First-principles data

Formula & Space group & System & Theory & Remark & Result \\
\hline
triclinic NaSr2InI2Br4 & P1, no. 1 & at 0.5 GPa & r2SCAN & doubtful: two programs disagree under PBEsol & first-shell Br bond distance (max.) 3.359 Å \\
monoclinic GeClBr & C2/m, no. 12 & at 2 GPa & r²SCAN+rVV10 & - & first-shell Br bond distance (max.) 3.179 Å; ΔV/V0 -10.51 % \\